Calculated properties

Ni2In3 in P-3m1 / r²SCAN / average linear thermal expansion coefficient at 300 K 14.4 10⁻⁶/K / average linear thermal expansion coefficient between 300 and 1000 K 14.9 10⁻⁶/K / αL (full QHA, 300 K) 15.7 10⁻⁶/K / electronic contribution to the CTE 0.1 10⁻⁶/K / mean Gruneisen coefficient γ(300 K) 2.02 / thermal pressure slope αV·KT at 300 K 4.6 MPa/K
tantalum monoarsenide in I41md / r²SCAN / average linear thermal expansion coefficient at 300 K 6.0 10⁻⁶/K / average linear thermal expansion coefficient between 300 and 1000 K 6.4 10⁻⁶/K / αL (full QHA, 300 K) 6.2 10⁻⁶/K / mean Gruneisen coefficient γ(300 K) 1.50 / thermal pressure slope αV·KT at 300 K 3.3 MPa/K / volumetric expansion from zero-point vibrations relative to the static lattice 0.27 % of volume
ordered Zr0.5Ti0.5N in R-3m / r²SCAN / average linear thermal expansion coefficient at 300 K 7.4 10⁻⁶/K / average linear thermal expansion coefficient between 300 and 1000 K 8.8 10⁻⁶/K / αL (full QHA, 300 K) 7.7 10⁻⁶/K / electronic contribution to the CTE 0.1 10⁻⁶/K / mean Gruneisen coefficient γ(300 K) 1.94 / thermal pressure slope αV·KT at 300 K 5.8 MPa/K
Ag2AlBS4 in I-4 / r²SCAN / average linear thermal expansion coefficient at 300 K 7.8 10⁻⁶/K / αL (full QHA, 300 K) 8.1 10⁻⁶/K / mean Gruneisen coefficient γ(300 K) 1.01 / thermal pressure slope αV·KT at 300 K 1.9 MPa/K / volumetric expansion from zero-point vibrations relative to the static lattice 0.62 % of volume / 300 K volume 18.84 Å³ per atom